Simulation summary

KAs(001) (P2₁2₁2₁)/TlCl(110) (Pm3̄m) interface by r²SCAN+rVV10 → separation work 0.504 J/m², closest atomic contact across the interface 2.95 Å, potential step due to the interface dipole -1.91 eV